First-principles data

compound	symmetry	theory	remark	result
Dy2MoO5	P2/m	DFT-r2SCAN	-	cell volume V 420.5 Å³; number of formula units Z 4; volume per atom 13.14 Å³
Rb2SmAcSe4	P2/m	r2SCAN+rVV10	-	cell volume V (8 atoms) 269.1 Å³
monoclinic AlCo2LiO4	C2/m	DFT-PBEsol	-	cell volume V (Z = 2) 134.7 Å³; volume per atom 8.421 Å³
NaNCO	R3m	DFT-PBE	-	cell volume V (hexagonal axes) 178.3 Å³; number of formula units Z 3
cubic CoTi	Pm-3m	MEAM (force field)	not the ground state	cell volume V 24.93 Å³; number of formula units Z 1
tetragonal Bi2Nb2Ta7	I4/mmm	DFT-r2SCAN	-	cell volume V 453.6 Å³; number of atoms in the cell 22; volume per atom 20.62 Å³
tetragonal BaO2Sr	I41/amd	HSEsol	-	cell volume V 297.3 Å³; number of formula units Z 4; volume per atom 18.58 Å³
hexagonal GdTlZr	P63/mmc	DFT-PBE	-	cell volume V 157.2 Å³; number of formula units Z 2
tetragonal AlInTe2	P4/mmm	DFT-HSE06	-	cell volume V 109.5 Å³; number of formula units Z 1
orthorhombic GeS2Se2Sn	P222	DFT (LDA)	-	cell volume V 312.6 Å³; number of formula units Z 2
orthorhombic GdOsRu	Imma	DFT-r2SCAN	-	cell volume V 217.3 Å³; number of formula units Z 4
triclinic As4Ba4MnN2Ni3	P1	DFT-r2SCAN	doubtful	cell volume V (Z = 1) 301.1 Å³